Computed values

We ran GGA-PBEsol on monoclinic Ga5P3As2 (Cm) and found that its volume of the conventional unit cell is 421.5 Å³ and its number of formula units Z is 2.

We ran PET-OMat-S (machine-learned potential) on MgZn8 (I4/mmm) and found that its volume of the unit cell is 282.3 Å³ and its number of formula units Z is 2.

We ran r²SCAN+D3 on monoclinic OsC2O2I2 (C2/c) and found that its cell volume is 657.4 Å³, its number of atoms in the cell is 28 and its volume per atom is 23.48 Å³.

When AuAg2Cu3 (Fmm2) is calculated with GGA-PBE, the conventional cell volume (Z = 4) is 388.8 Å³.

We ran GGA-PBE on tetragonal Pd2LaGe2 (I4/mmm) and found that its unit cell volume (10 atoms) is 200.9 Å³.

When θ-aluminum(III) oxide is calculated with MACE-MPA-0 (machine-learned potential), the volume of the unit cell is 193.1 Å³ and the number of atoms in the cell is 20.

We ran PBE+D3(BJ) on trigonal TiZrHfTe6 (P3m1) and found that its cell volume (Z = 1) is 245.3 Å³.

We ran HSE on rhombohedral BiLuBa2O6 (R-3) and found that its cell volume (hexagonal axes) is 462.3 Å³, its number of formula units Z is 3 and its volume per atom is 15.41 Å³.

When tetragonal HgRb2F4 (I4/mmm) is calculated with r²SCAN+rVV10, the unit cell volume (14 atoms) is 282.4 Å³ and the volume per atom is 20.17 Å³.

We ran r²SCAN+U on triclinic Rh3FeCu2O7 (P-1) and found that its unit cell volume (Z = 2) is 304.7 Å³.

When hexagonal ordered ScAs0.5P0.5 (P63/mmc) is calculated with r²SCAN, the volume of the conventional unit cell is 159.4 Å³ and the number of atoms in the cell is 8.

We ran r²SCAN+rVV10 on rhombohedral NiIrLa2 (R3m) and found that its conventional cell volume (hexagonal axes, 12 atoms) is 329.2 Å³.

When Sn3S2Se4 (P-3m1) is calculated with r²SCAN+D3(BJ), the volume of the unit cell is 226.5 Å³, the number of atoms in the cell is 9 and the volume per atom is 25.17 Å³.

When Zr3P (I-4) is calculated with GGA-PBEsol, the volume of the conventional unit cell (32 atoms) is 613.3 Å³.

When hexagonal VTiS2Te2 (P-6m2) is calculated with optB88-vdW, the volume of the unit cell is 134.0 Å³ and the number of formula units Z is 1.

When NbN (Fm-3m) is calculated with r²SCAN, the cell volume is 85.82 Å³ and the number of formula units Z is 4.

When L12 Ru3Nb is calculated with HSE, the unit cell volume (Z = 1) is 56.95 Å³ and the volume per atom is 14.24 Å³.

We ran r²SCAN on cubic Al20V2Sc (Fd-3m) and found that its unit cell volume (Z = 8) is 2938 Å³.

We ran PET-OMAD-S (machine-learned potential) on orthorhombic Re3WB8 (Imm2) and found that its volume of the conventional unit cell is 217.6 Å³, its number of atoms in the cell is 24 and its volume per atom is 9.066 Å³.

We ran r²SCAN on tetragonal CaLi4SeI4 (I4/mmm) and found that its conventional cell volume is 550.6 Å³, its number of formula units Z is 2 and its volume per atom is 27.53 Å³.

When GaSb2Se (R3m) is calculated with GGA-PBEsol, the cell volume (hexagonal axes, Z = 3) is 304.8 Å³.

When trigonal Bi2TlK (P-3m1) is calculated with r²SCAN+rVV10, the unit cell volume is 451.2 Å³ and the number of formula units Z is 3.

When Ti2SiGe3 (C2221) is calculated with GGA-PBE, the unit cell volume (24 atoms) is 378.6 Å³ and the volume per atom is 15.77 Å³.

We ran vdW-DF-cx on tetragonal PtAg (P4/nmm) and found that its unit cell volume (4 atoms) is 63.78 Å³ and its volume per atom is 15.94 Å³.